* amorphous Ti54Ni46: r2SCAN (remark: a learned potential made the glass; some cells are partly ordered) ρ 6.35 g cm⁻³
* Cu2HgSnTe2S2 (space group C2): r2SCAN mass density 6.24 g cm⁻³, energy relative to the most stable decomposition products 55 meV per atom, energy of cohesion 3.00 eV per atom
* RbNbO3 (space group P4mm): r2SCAN mass density 4.63 g cm⁻³, energy relative to the most stable decomposition products 20 meV per atom, energy of cohesion 5.83 eV per atom
* Nb3Co3C (space group Fd-3m): r2SCAN mass density 8.44 g cm⁻³, energy relative to the most stable decomposition products 36 meV per atom, energy of cohesion 6.12 eV per atom, density of states at the Fermi level 0.83 per eV per atom
* Ti2FeZn3 (space group P6_3/mmc): r2SCAN mass density 6.66 g cm⁻³, energy relative to the most stable decomposition products 85 meV per atom, energy of cohesion 3.26 eV per atom, density of states at the Fermi level 0.55 per eV per atom
* Sc6GeS5 (space group C2/m): r2SCAN mass density 3.81 g cm⁻³, energy relative to the most stable decomposition products 7 meV per atom, energy of cohesion 5.49 eV per atom, density of states at the Fermi level 0.43 per eV per atom
* Er3ZnN (space group Pnma): r2SCAN mass density 9.56 g cm⁻³, energy relative to the most stable decomposition products -23 meV per atom, density of states at the Fermi level 0.11 per eV per atom
* amorphous Ga32Sn30Zn21Zr17 oxide: r2SCAN+rVV10 (remark: a learned potential made the glass) ρ 5.773 g cm⁻³, tensile modulus 119.265 GPa, mean cation coordination number 5.264, average distance between bonded atoms 2.019 Å, formation energy E_f -2.162 eV per atom